With DFT-r2SCAN, we obtain for LaNi2Al (Pmmn) a formation energy from the elements of -0.49 eV/atom.
Calculations on InGaAl5P7 (R3m) with DFT (LDA) (remark: doubtful: it includes the strain energy of another functional's geometry) yield a formation energy from the elements of -0.53 eV/atom.
Calculations on BiCdO2Cl (P21/m) with DFT-PBE yield a formation energy from the elements of -1.21 eV/atom.
Calculations on ZnHg2SeTe2 (P3m1) with r2SCAN+D3(BJ) yield a formation energy from the elements of -0.30 eV/atom.
Calculations on FrRbAs3 (Fmmm) with r2SCAN+rVV10 yield a formation energy from the elements of -0.54 eV/atom.
Calculations on ZrNbFe2As2 (Pmn21) with MS0 (remark: doubtful: it includes the strain energy of another functional's geometry) yield a formation energy from the elements of -0.62 eV/atom.
With TM, we obtain for TaNb3TiN5 (P3m1) a formation energy from the elements of -1.33 eV/atom.
Calculations on Mn3As (Cmcm) with DFT-r2SCAN yield a formation energy from the elements of -0.28 eV/atom.